According to r2SCAN+rVV10, TaNbCTe2 (space group P3m1) has an E_exf per unit area of 26.4 meV Å⁻², a layer exfoliation energy (ΔE_exf) of 53 meV/atom, a N(EF) of the monolayer of 0.21 per eV per atom, a band overlap energy of an isolated layer of 0.29 eV and a vacuum level difference between the two sides of the monolayer of 0.11 eV. At the r2SCAN+rVV10 level, zirconium(II) chloride (space group No. 194) shows an E_exf per unit area of 16.3 meV Å⁻².